[PBEsol] ordered Si0.5Ge0.5 (P-3m1, #164): unit-cell volume = 85.13 Å³, number of atoms in the cell = 4
[LDA] ordered W0.5Mo0.5Pt (P4/mmm, #123): unit-cell volume = 58.76 Å³, number of atoms in the cell = 4
[PET-MAD-S 1.6+D3(BJ) (machine-learned potential)] ordered SnCdSe1.5Te0.5 (C2/m, #12): unit-cell volume = 413.2 Å³, number of atoms in the cell = 16, volume per atom = 25.83 Å³
[LDA] MoO8Sn3 (Immm, #71): unit-cell volume = 289.0 Å³, number of atoms in the cell = 24, volume per atom = 12.04 Å³